Calculated properties

PBEsol+DMFT at 600 K predicts that MnThN3 in Pm-3m has a magnetic-ion contribution to the states at the poorer edge of the DMFT gap (0 if there is no gap or a wide band sets it) of 0.00 %.

r2SCAN predicts that Ti2CuGa in P4/mmm has a volume per atom of 14.9 Å³ per atom.

r2SCAN gives SrYAl in Cmcm a width of the hyperbolic region of 0.13 eV and a ⟨ε_2^inter⟩ (800–2500 nm) of 22.

r2SCAN gives SnTaNbO6 in P-31c a ratio of bulk modulus to shear modulus of 2.33, a longitudinal acoustic velocity of 4.96 km s⁻¹, a transverse sound velocity of 2.59 km s⁻¹, a Debye velocity of 2.90 km s⁻¹, a Debye temperature of 358 K and a κ_min of 0.97 W/mK.